formula	symmetry	method	result
ZnB12C2	Imma	DFT-r2SCAN	volume of the conventional unit cell (60 atoms) 433.2 Å³; volume per atom 7.220 Å³
MgSbTe	Pm	r²SCAN+rVV10	volume of the conventional unit cell (Z = 24) 2334 Å³; volume per atom 32.41 Å³
Rb2GeS3	C2/m	DFT-PBE	volume of the conventional unit cell 774.4 Å³; number of atoms in the cell 24; volume per atom 32.27 Å³
Cu3TiCl2F6	C2/m	r²SCAN+U	volume of the conventional unit cell (Z = 2) 391.7 Å³
Ga3BNAs3	Cm	DFT-PBEsol	volume of the conventional unit cell (16 atoms) 279.8 Å³
Zn6NiMn	I4/mmm	DFT-r2SCAN	volume of the conventional unit cell (Z = 2) 211.4 Å³; volume per atom 13.21 Å³
Hf5As4	C2/m	DFT-r2SCAN	volume of the conventional unit cell (Z = 2) 365.2 Å³
CSi2Ge2	Cm	DFT-HSE06	volume of the conventional unit cell (20 atoms) 334.2 Å³
Y2Se3	Fddd	DFT-PBEsol	volume of the conventional unit cell (80 atoms) 2233 Å³; volume per atom 27.91 Å³
Ag2BeGeO4	Pc	DFT-HSE06	volume of the conventional unit cell 191.5 Å³; number of formula units Z 2
NaMn2TlAs2	P4/nmm	DFT-r2SCAN	volume of the conventional unit cell (Z = 2) 270.2 Å³
Cs2LaTh5O11N	Pm	DFT-HSE06	volume of the conventional unit cell (Z = 1) 348.4 Å³; volume per atom 17.42 Å³
GeSi3O8	P3m1	DFT-PBEsol	volume of the conventional unit cell 215.7 Å³; number of atoms in the cell 12; volume per atom 17.98 Å³
ZnLa2BaSe5	P21/c	r²SCAN+rVV10	volume of the conventional unit cell (36 atoms) 1031 Å³
SnAlCo2Fe2NbZr	P-4m2	r²SCAN+rVV10	volume of the conventional unit cell 114.1 Å³; number of formula units Z 1
GaAlZnSe3Te	P1	DFT (LDA)	volume of the conventional unit cell (7 atoms) 171.7 Å³